DFT results

r2SCAN predicts that LiPuO₃ (space group P6₃/mmc) has a mass density of 8.71 g/cc and a cohesive energy of 5.40 eV atom⁻¹.
PBE gives RbTaN₂ (space group I4̄2d) a mass density of 6.05 g/cc, a signed distance to the hull of all other phases (positive above) of -195 meV atom⁻¹ and a cohesive energy of 5.77 eV atom⁻¹.
PBE predicts that NaCoF3 (space group Pnma) has a mass density of 3.78 g/cc, a signed distance to the hull of all other phases (positive above) of -13 meV atom⁻¹ and a cohesive energy of 4.06 eV atom⁻¹.
r²SCAN+rVV10 gives CsK₂OI (space group Cmcm) a mass density of 3.46 g/cc and a cohesive energy of 2.81 eV atom⁻¹.
r2SCAN gives Cs2Te (space group Pnma) a mass density of 4.09 g/cc and a signed distance to the hull of all other phases (positive above) of -166 meV atom⁻¹. In the lab, Cs2Te (Pnma) shows a density of 4.3 g/cm³ (pycnometric).
r2SCAN gives K4NbSe4F (space group P-43m) a mass density of 2.95 g/cc, a signed distance to the hull of all other phases (positive above) of 47 meV atom⁻¹ and a cohesive energy of 3.69 eV atom⁻¹.
r2SCAN predicts that K2SbBr6 (space group P21/c) has a mass density of 3.70 g/cc, a cohesive energy of 2.59 eV atom⁻¹ and a DOS(EF) of 0.62 per eV per atom.
PBE predicts that TiTaSb (space group I4/mmm) has a mass density of 9.86 g/cc, a cohesive energy of 5.69 eV atom⁻¹ and a DOS(EF) of 0.59 per eV per atom.
PBE predicts that SrSn₄ (space group Cmcm) has a mass density of 6.32 g/cc, a signed distance to the hull of all other phases (positive above) of 1 meV atom⁻¹, a cohesive energy of 3.18 eV atom⁻¹ and a DOS(EF) of 0.53 per eV per atom.
r2SCAN gives Gd₃FeAl₅ (space group P3̄m1) a mass density of 6.11 g/cc, a signed distance to the hull of all other phases (positive above) of 25 meV atom⁻¹, a cohesive energy of 4.31 eV atom⁻¹ and a DOS(EF) of 0.66 per eV per atom.
r2SCAN gives TiH (space group P-42m) a mass density of 4.08 g/cc, a cohesive energy of 3.90 eV atom⁻¹ and a DOS(EF) of 0.434 per eV per atom.
r2SCAN gives BaZnAsH (space group P3m1) a mass density of 5.61 g/cc, a signed distance to the hull of all other phases (positive above) of -75 meV atom⁻¹ and a cohesive energy of 3.05 eV atom⁻¹.